RbSrBi6 [Fm-3m]; r2SCAN+rVV10; total spin moment: 0.00 μB per formula unit
Cd2NiWO6 [R-3]; PBE+U; total spin moment: 0.00 μB per formula unit
Co4AlSi2P [P1]; DFT (PBE); total spin moment: 0.00 μB per formula unit
Li2LuYTe4 [P2/m]; r2SCAN+rVV10; total spin moment: 0.00 μB per formula unit
C20H28MnNa2O26 [C2/m]; r2SCAN+U+rVV10; total spin moment: 5.00 μB per formula unit
TiMn2Ga5 [I4/mmm]; r2SCAN meta-GGA; total spin moment: 5.96 μB per formula unit
Cr3Rh7 [Amm2]; r2SCAN meta-GGA (remark: the magnetic order is undecided); total spin moment: 1.26 μB per formula unit
ZrIrSn [P-62m]; DFT (PBEsol); total spin moment: 0.00 μB per formula unit
SrBi2O6 [P-31m]; r2SCAN+rVV10; total spin moment: 0.00 μB per formula unit
Na2RuPdAs2 [P4/nmm]; r2SCAN meta-GGA; total spin moment: 0.00 μB per formula unit
SbSe2 [C2/m]; HSE06+D3; total spin moment: 0.00 μB per formula unit
LiTi4N4 [I4/m]; r2SCAN+rVV10; total spin moment: 0.00 μB per formula unit
BaMn2Sb2 [I4/mmm]; HSEsol (remark: in its own antiferromagnetic order); total spin moment: 0.00 μB per formula unit
Ti2CrH6 [Fm-3m]; r2SCAN meta-GGA; total spin moment: 1.49 μB per formula unit
C8H12N2NiO4S2 [P2_1]; r2SCAN+rVV10; total spin moment: 2.00 μB per formula unit
Ba3Sr4O7 [C2/m]; HSE06 hybrid DFT; total spin moment: 0.00 μB per formula unit